With r2SCAN+rVV10 with HSE06 band edges, we obtain for the Ba_Cs defect in CsAgHfTe3 [P21/m] a (+/0) thermodynamic transition level above the valence band edge of 0.73 eV and a (+/0) thermodynamic transition level below the conduction band edge of 0.05 eV.
Calculations on the Ag_Zn defect in AgZnVO4 [I-4] with HSE06 (remark: further charges may be stable) yield a (0/−) thermodynamic transition level above the valence band edge of 1.19 eV and a (0/−) thermodynamic transition level below the conduction band edge of 2.58 eV.
With HSE06, we obtain for vanadium at the Ca position in dicalcium hexaborate (Ca2B6O11) [P21/c] a (2−/3−) thermodynamic transition level above the valence band edge of 6.97 eV and a (2−/3−) thermodynamic transition level below the conduction band edge of 0.55 eV.
Calculations on the Cu_i defect in vysotskite (palladium(II) sulfide) [P42/m] with r2SCAN with HSE06 band edges yield a (+/0) thermodynamic transition level above the valence band edge of 0.83 eV and a (+/0) thermodynamic transition level below the conduction band edge of 0.02 eV.
With r2SCAN+rVV10 with HSE06 band edges, we obtain for the Sb_i defect in stibioclaudetite (SbAsO3) a (3+/+) thermodynamic transition level above the valence band edge of 1.85 eV, a (3+/+) thermodynamic transition level below the conduction band edge of 2.65 eV, a (−/3−) thermodynamic transition level above the valence band edge of 3.96 eV and a (−/3−) thermodynamic transition level below the conduction band edge of 0.54 eV.
Calculations on the Al_La–Va_O complex in hexagonal lanthana with HSE06 yield a (−/2−) thermodynamic transition level above the valence band edge of 4.93 eV and a (−/2−) thermodynamic transition level below the conduction band edge of 0.38 eV.
With HSE06, we obtain for the H_i defect in double perovskite lanthanum magnesium titanate (remark: further charges may be stable) a (+/−) thermodynamic transition level above the valence band edge of 4.15 eV and a (+/−) thermodynamic transition level below the conduction band edge of 0.79 eV.
Calculations on N on O's site in CaZnOS [P63mc] with DD-RSH-CAM yield a (+/0) thermodynamic transition level above the valence band edge of 1.29 eV, a (+/0) thermodynamic transition level below the conduction band edge of 3.68 eV, a (0/−) thermodynamic transition level above the valence band edge of 2.80 eV and a (0/−) thermodynamic transition level below the conduction band edge of 2.17 eV.
Calculations on P on S's site in Y4N2S3 [Pnnm] (site 4g at 0.3 0.8 0) with HSE06 (remark: further charges may be stable) yield a (3+/−) thermodynamic transition level above the valence band edge of 1.03 eV and a (3+/−) thermodynamic transition level below the conduction band edge of 1.10 eV.
Calculations on the Mg_La defect in BaLa2O4 [Fd-3m] with HSE06 yield a (+/−) thermodynamic transition level above the valence band edge of 1.23 eV and a (+/−) thermodynamic transition level below the conduction band edge of 3.61 eV.
With r2SCAN, we obtain for the Ga_Si–Li_i complex in low quartz (silicon dioxide) (remark: Ga_Si–Li_i(-2) can rearrange into a lower defect; the host may rearrange around Ga_Si–Li_i(-2); some electrons of Ga_Si–Li_i(-2) may be the host's own; Ga_Si–Li_i can rearrange into a lower defect) a (0/2−) thermodynamic transition level above the valence band edge of 6.45 eV.
With r2SCAN with HSE06 band edges, we obtain for interstitial H in RbBS3 [P21/c] a (0/−) thermodynamic transition level above the valence band edge of 1.58 eV and a (0/−) thermodynamic transition level below the conduction band edge of 1.89 eV.
With HSE06, we obtain for the Li_Cd defect in cadmoselite (cadmium selenide) (remark: further charges may be stable) a (+/−) thermodynamic transition level above the valence band edge of 0.15 eV and a (+/−) thermodynamic transition level below the conduction band edge of 1.44 eV.
Calculations on the Va_S defect in ordered Mg0.8Cd0.2S [I-4m2] (4f position, fractional coordinates 0, 0.5, 0.05) with HSE06 yield a (2+/0) thermodynamic transition level above the valence band edge of 1.76 eV and a (2+/0) thermodynamic transition level below the conduction band edge of 1.97 eV.
With r2SCAN, we obtain for the P_Si–Ti_Si complex in beta-silicon nitride (remark: some electrons of P_Si–Ti_Si(-3) may be the host's own; some electrons of P_Si–Ti_Si(-4) may be the host's own; P_Si–Ti_Si(-4) may not be converged) a (3−/4−) thermodynamic transition level above the valence band edge of 5.04 eV.
With DD-RSH-CAM, we obtain for the Al_Zn defect in KZn4P3 [R-3m] (Wyckoff position 6c at (0, 0, 0.41)) (remark: further charges may be stable) a (+/0) thermodynamic transition level above the valence band edge of 1.41 eV and a (+/0) thermodynamic transition level below the conduction band edge of 0.00 eV.
Calculations on Li on Mg's site in MgHgCd2S4 [I-42m] with r2SCAN+rVV10 with HSE06 band edges yield a (+/−) thermodynamic transition level above the valence band edge of 0.62 eV and a (+/−) thermodynamic transition level below the conduction band edge of 1.59 eV.
Calculations on Co vacancy in ZrCoBi [F-43m] with r2SCAN with HSE06 band edges yield a (+/0) thermodynamic transition level above the valence band edge of 1.29 eV and a (+/0) thermodynamic transition level below the conduction band edge of 0.03 eV.
Calculations on the Va_Ba defect in BaB2Se6 [Cmce] with r2SCAN with HSE06 band edges (remark: further charges may be stable) yield a (0/2−) thermodynamic transition level above the valence band edge of 0.61 eV and a (0/2−) thermodynamic transition level below the conduction band edge of 2.11 eV.
With DD-RSH-CAM, we obtain for the O_i defect in Ba4Nb2O9 [P63/m] (remark: further charges may be stable) a (0/2−) thermodynamic transition level above the valence band edge of 3.57 eV and a (0/2−) thermodynamic transition level below the conduction band edge of 3.16 eV.
With HSE06, we obtain for the Va_N defect in Ba3Ca2Si2N6 [C2/c] (8f site at (0.06, 0.45, 0.37)) a (3+/2+) thermodynamic transition level above the valence band edge of 0.37 eV, a (3+/2+) thermodynamic transition level below the conduction band edge of 2.26 eV, a (2+/+) thermodynamic transition level above the valence band edge of 0.84 eV, a (2+/+) thermodynamic transition level below the conduction band edge of 1.80 eV, a (+/0) thermodynamic transition level above the valence band edge of 2.37 eV and a (+/0) thermodynamic transition level below the conduction band edge of 0.26 eV.
Calculations on the Fe_Sn defect in SnTe3O8 [Ia-3] with HSE06 (remark: further charges may be stable) yield a (+/−) thermodynamic transition level above the valence band edge of 0.63 eV, a (+/−) thermodynamic transition level below the conduction band edge of 4.02 eV, a (−/2−) thermodynamic transition level above the valence band edge of 3.57 eV and a (−/2−) thermodynamic transition level below the conduction band edge of 1.09 eV.
Calculations on Ni on Mg's site in MgCdO2 [R3m] with r2SCAN with HSE06 band edges (remark: further charges may be stable) yield a (+/0) thermodynamic transition level above the valence band edge of 1.28 eV.
With HSE06, we obtain for Be on Ga's site next to C on O's site in β-Ga2O3 [C2/m] a (3+/+) thermodynamic transition level above the valence band edge of 2.94 eV, a (3+/+) thermodynamic transition level below the conduction band edge of 1.24 eV, a (+/−) thermodynamic transition level above the valence band edge of 3.20 eV, a (+/−) thermodynamic transition level below the conduction band edge of 0.99 eV, a (−/2−) thermodynamic transition level above the valence band edge of 4.14 eV and a (−/2−) thermodynamic transition level below the conduction band edge of 0.04 eV.